First-principles data

With r2SCAN+rVV10, we obtain for La$_6$SiSb$_2$Te$_3$ (space group C2/m, no. 12) a formation energy of -1.62 eV atom⁻¹. Calculations on Nb$_5$B$_2$P (space group I4/mcm, no. 140) with r2SCAN yield an electric field gradient (EFG) V$_{zz}$ at boron nuclei of 0.59 ×10²¹ V/m², a η$_Q$(B) of 0.44, a magnitude of C$_Q$(B) of 0.578 MHz, a highest B NQR frequency of 0.298 MHz, an electric field gradient (EFG) V$_{zz}$ at phosphorus nuclei of 2.57 ×10²¹ V/m² and a η$_Q$(P) of 0.00.